r2SCAN run on MgCd2SSe2 (space group P3m1) finished: volume of the conventional unit cell (Z = 1) = 127.6 Å³
r²SCANh run on low-pressure magnesium boron nitride finished: unit cell volume = 172.2 Å³, number of atoms in the cell = 14
AM05 run on trirutile cobalt antimonate finished: conventional cell volume = 204.8 Å³, number of atoms in the cell = 18, volume per atom = 11.38 Å³
MS0 run on orthorhombic sodium disulfide (NaS) (space group Cmce, No. 64) (remark: doubtful: it relaxed to a cell whose proportions differ from the given one's by over 8%) finished: cell volume (16 atoms) = 363.2 Å³
r2SCAN run on trigonal Sc4InBAs6 (space group P3m1, No. 156) finished: unit cell volume (12 atoms) = 295.1 Å³
PBE run on InGaB2N4 (space group R3m) finished: cell volume (hexagonal axes) = 232.5 Å³, number of formula units Z = 3
HSE06 run on tetragonal NiCu2Al (space group P4/mmm, No. 123) finished: unit-cell volume = 47.51 Å³, number of formula units Z = 1, volume per atom = 11.88 Å³
PET-MAD-S 1.6 (machine-learned potential) run on trigonal PbGe (space group P-3m1, No. 164) finished: cell volume V (Z = 2) = 116.1 Å³
r2SCAN run on rhombohedral Rb4NaH5 (space group R-3m, No. 166) finished: unit cell volume (hexagonal axes) = 725.0 Å³, number of formula units Z = 3, volume per atom = 24.17 Å³
SOGGA11 run on Ni2In-type MnNiSi finished: volume of the conventional unit cell = 73.58 Å³, number of formula units Z = 2
r²SCAN+D3(BJ) run on trigonal TiNbSnS6 (space group P-31c, No. 163) finished: unit cell volume (Z = 2) = 378.0 Å³
WC run on tetragonal BaCu2O2 (space group I4_1/amd, No. 141) finished: unit cell volume = 319.3 Å³, number of atoms in the cell = 20
MACE-MPA-0 (machine-learned potential) run on orthorhombic nickel monophosphide (NiP) (space group Pbca, No. 61) finished: volume of the unit cell = 203.9 Å³, number of formula units Z = 8, volume per atom = 12.74 Å³
LDA run on rhombohedral boron monoselenide (BSe) (space group R-3m, No. 166) finished: cell volume V (hexagonal axes, 12 atoms) = 189.0 Å³
r2SCAN run on L12 ErPt3 finished: unit cell volume = 67.87 Å³, number of atoms in the cell = 4, volume per atom = 16.97 Å³
r2SCAN run on trigonal Fr3HF2 (space group P-3m1, No. 164) finished: unit cell volume (Z = 1) = 184.3 Å³, volume per atom = 30.71 Å³
HSE06 run on NpPt (space group Cmcm) finished: unit cell volume (8 atoms) = 189.1 Å³
BEEF-vdW run on monoclinic AsTe2 (space group C2/m, No. 12) finished: conventional cell volume (Z = 4) = 369.7 Å³
PET-OMAD-S (machine-learned potential) run on monoclinic Ge3SiO8 (space group P2/m, No. 10) finished: unit-cell volume = 108.2 Å³, number of formula units Z = 1
rigid-ion Morse (force field) run on orthorhombic SnSi2O6 (space group C222, No. 21) finished: conventional cell volume (Z = 2) = 302.6 Å³
r2SCAN run on orthorhombic NaTaB2O6 (space group Pna2_1, No. 33) finished: unit cell volume = 507.6 Å³, number of atoms in the cell = 40
r2SCAN run on monoclinic Na2Pd2O3 (space group P2_1/m, No. 11) finished: cell volume V = 182.6 Å³, number of atoms in the cell = 14
PET-OMAD-S (machine-learned potential) run on cubic TiIrRhCu (space group F-43m, No. 216) finished: cell volume V (Z = 4) = 214.8 Å³
r2SCAN run on triclinic ZnTaO3 (space group P-1, No. 2) finished: unit cell volume (Z = 2) = 136.9 Å³
MS0 run on tetragonal TiSnO4 (space group I-4m2, No. 119) finished: cell volume V (12 atoms) = 152.9 Å³, volume per atom = 12.74 Å³
PBE run on MoP2 (space group P6/mmm) finished: volume of the unit cell = 42.06 Å³, number of formula units Z = 1
WC run on trigonal VNbC (space group P3m1, No. 156) finished: volume of the conventional unit cell (3 atoms) = 37.03 Å³
HSE12 run on monoclinic YRhNi2 (space group C2/m, No. 12) (remark: doubtful: it relaxed to a cell whose proportions differ from the given one's by over 8%) finished: unit cell volume = 125.1 Å³, number of formula units Z = 2
PBEsol run on CaYNi2Ge2 (space group P-3m1) finished: cell volume V (6 atoms) = 108.9 Å³
BLYP run on K2EuSiSe5 (space group P21/c) finished: cell volume = 1160 Å³, number of atoms in the cell = 36
SevenNet-0 (machine-learned potential) run on monoclinic SnGe3SeTe3 (space group Cm, No. 8) finished: unit cell volume = 458.3 Å³, number of formula units Z = 2
PET-OMat-S (machine-learned potential) run on cubic Pt6MgAl (space group Fm-3m, No. 225) finished: volume of the unit cell (32 atoms) = 488.2 Å³, volume per atom = 15.26 Å³